{"compound": "amorphous Ni50Ta50", "method": "r²SCAN", "remark": "a learned potential made the glass; some cells are partly ordered", "harmonic heat capacity (100 K) [J/(g K)]": 0.138, "harmonic heat capacity (150 K) [J/(g K)]": 0.170, "harmonic heat capacity (200 K) [J/(g K)]": 0.185, "harmonic heat capacity (250 K) [J/(g K)]": 0.192, "harmonic heat capacity (300 K) [J/(g K)]": 0.197, "harmonic heat capacity (400 K) [J/(g K)]": 0.202}
{"compound": "W0.3Ni0.25P0.25Ta0.2 glass", "method": "r²SCAN", "remark": "a learned potential made the glass", "harmonic heat capacity (500 K) [J/(g K)]": 0.212, "harmonic heat capacity (600 K) [J/(g K)]": 0.214}
{"compound": "Co0.42Fe0.27Ta0.18Ni0.13 glass", "method": "r²SCAN", "remark": "a learned potential made the glass", "harmonic heat capacity (500 K) [J/(g K)]": 0.303, "harmonic heat capacity (600 K) [J/(g K)]": 0.306}
{"compound": "Co0.75Hf0.14B0.11 glass", "method": "r²SCAN", "remark": "a learned potential made the glass", "harmonic heat capacity (100 K) [J/(g K)]": 0.189, "harmonic heat capacity (150 K) [J/(g K)]": 0.251, "harmonic heat capacity (200 K) [J/(g K)]": 0.285, "harmonic heat capacity (250 K) [J/(g K)]": 0.305, "harmonic heat capacity (300 K) [J/(g K)]": 0.318, "harmonic heat capacity (400 K) [J/(g K)]": 0.332}
{"compound": "In0.46Al0.35Sn0.11Zn0.08O1.51 glass", "method": "r2SCAN+rVV10", "remark": "a learned potential made the glass", "harmonic heat capacity (500 K) [J/(g K)]": 0.528, "harmonic heat capacity (600 K) [J/(g K)]": 0.547}
{"compound": "ZrTiOx glass (Zr:Ti = 56:44)", "method": "r2SCAN+rVV10", "remark": "a learned potential made the glass", "harmonic heat capacity (500 K) [J/(g K)]": 0.636, "harmonic heat capacity (600 K) [J/(g K)]": 0.659}